Computed values

When orthorhombic ditellurium iodide (Pnma) is calculated with r²SCAN + SOC, the spin splitting of the valence band is 0.00 meV, the coefficient α of the SOC-induced valence-band spin splitting is 0.00 eV Å, the spin-splitting energy ΔE (CB) is 0.00 meV and the spin-splitting coefficient αCB is 0.00 eV Å.

We ran r2SCAN on hexagonal HfFe₆Sn₆ (P6/mmm) and found that its density of states at the Fermi level with spin-orbit coupling is 0.25 per eV per atom.